Simulation summary

IrClBr3 in Cc / r2SCAN+D3(BJ) / formation energy per atom -0.53 eV/atom
delafossite CoPdO2 in R-3m / r2SCAN+U / EFG V_zz (Co) 1.21 ×10²¹ V/m² / η_Q(Co) 0.00 / Co quadrupolar coupling constant C_Q (absolute value) 12.3 MHz / highest nuclear quadrupole resonance frequency of cobalt 2.64 MHz / EFG V_zz (O) 3.50 ×10²¹ V/m² / η_Q(O) 0.00